DFT results

Ti3Nb3Si2 [R32] / DFT-r2SCAN / states at the Fermi level 1.16 per eV per atom
Al3Ti4Zn [P4/mmm, No. 123] / DFT-r2SCAN / states at the Fermi level 0.58 per eV per atom
AuBa6Pt3 [P21/m, No. 11] / DFT-r2SCAN / states at the Fermi level 0.61 per eV per atom
Ag3Pd6V [P21/m, No. 11] / DFT-r2SCAN / states at the Fermi level 0.67 per eV per atom
Sc3Ir3Ge2B [P-62m] / DFT-r2SCAN / states at the Fermi level 0.30 per eV per atom
CsCu3F12K4 [Im-3, No. 204] / DFT-r2SCAN / states at the Fermi level 0.75 per eV per atom
AgBaCuSn2 [I-4m2, No. 119] / DFT-r2SCAN / states at the Fermi level 0.37 per eV per atom
IrTi2V [Ama2, No. 40] / DFT-r2SCAN / states at the Fermi level 0.86 per eV per atom
Mg3NiRh2 [Cmmm, No. 65] / DFT-r2SCAN / states at the Fermi level 0.41 per eV per atom
CaLa2Pd [Pnma, No. 62] / DFT-r2SCAN / states at the Fermi level 0.73 per eV per atom
Au3Sr2Zn [Fmmm, No. 69] / DFT-r2SCAN / states at the Fermi level 0.52 per eV per atom
Ni2PtRh5 [I4/mmm, No. 139] / DFT-r2SCAN / states at the Fermi level 0.97 per eV per atom
BaMg4Si2 [Cmmm, No. 65] / DFT-r2SCAN / states at the Fermi level 0.28 per eV per atom
Gd3S4 [I-43d] / DFT-r2SCAN / states at the Fermi level 0.84 per eV per atom
MgSi3Sr2Zn4 [P-4m2, No. 115] / DFT-r2SCAN / states at the Fermi level 0.25 per eV per atom
IrSr3Zn3 [C2/m, No. 12] / DFT-r2SCAN / states at the Fermi level 0.58 per eV per atom